First-principles data

| Formula | Space group | Theory | Remark | Result |
|---|---|---|---|---|
| GdNiO3 | Pnma, No. 62 | HISS | - | magnetic moment 8.0 μB/formula unit |
| MgPd2In2Sn | R3m | LDA | - | magnetic moment 0.00 μB/formula unit |
| Fe7GaAl4 | Cm, No. 8 | r2SCAN | the magnetic order is undecided | net moment per formula unit 0.00 μB |
| Ho2O2Te | P-3m1 | PBEsol | another spin order may be lower | net magnetic moment 7.64 μB per formula unit |
| GaCrSiO5 | P-1, No. 2 | r2SCAN | - | magnetic moment per formula unit 0.00 μB |
| KYMgCl6 | P312, No. 149 | r²SCANh | - | total magnetic moment 0.00 μB per formula unit |
| V3S4 | P63/m, No. 176 | r2SCAN | - | total spin moment 0.00 μB per formula unit |
| Mn5Co24 | I-43m | r2SCAN | - | magnetic moment per formula unit 62.05 μB |
| Sc6Sn2Sb | P-62m, No. 189 | r2SCAN | - | magnetic moment 5.68 μB per formula unit |
| C12H10CoN2O6 | C2/c, No. 15 | r²SCAN+rVV10 | - | magnetic moment per formula unit 0.00 μB |
| VTe | P4/nmm | r²SCAN+rVV10 | - | net moment 0.00 μB/formula unit |
| CoCu | Pm-3m | rev-vdW-DF2 | another spin order may be lower | total magnetization per formula unit 1.43 μ_B |
| Li2MgGe | Fm-3m, No. 225 | r2SCAN | - | magnetic moment 0.00 μB per formula unit |
| Tl2BaTe2 | R-3m, No. 166 | r²SCAN+rVV10 | - | total spin moment per formula unit 0.00 μB |
| Co2Ge | Pnma, No. 62 | SCAN | - | magnetic moment 1.62 μB/formula unit |
| Na3Ti8O16 | Pm, No. 6 | r2SCAN | the magnetic order is undecided | magnetic moment 3.00 μB per formula unit |
| Mg3MnFe4Mo4O16 | Cm, No. 8 | r²SCAN+U | - | magnetic moment 9.00 μB/formula unit |
| Ti6PdZn | F4132 | r²SCAN+rVV10 | the magnetic order is undecided | magnetic moment 0.00 μB/formula unit |
| Cs2RbVTe3Se | Pmn21, No. 31 | r²SCAN+rVV10 | - | total magnetic moment per formula unit 0.00 μB |
| Rb4Pb2Ti3O7 | P-1, No. 2 | r²SCAN+rVV10 | - | magnetic moment 0.00 μB/formula unit |
| BaLaCuSe3 | Pnma, No. 62 | r2SCAN | - | magnetic moment 0.00 μB/formula unit |
| TaNi3Pt4 | I4/mmm, No. 139 | r2SCAN | - | magnetic moment per formula unit 0.00 μB |
| La3Mg2In | P-3m1 | r2SCAN | - | total spin moment per formula unit 0.00 μB |
| CoNiAl2 | P4/mmm, No. 123 | r2SCAN | - | total magnetization per formula unit 0.72 μ_B |